Calculated properties

Li₂ZnSiS₂Te₂ (C2, monoclinic) | HSE06 | unit cell volume (16 atoms): 375.1 Å³
Li₆TlSi (P4/mmm, tetragonal) | r2SCAN | unit cell volume: 130.9 Å³ | number of formula units Z: 1 | volume per atom: 16.36 Å³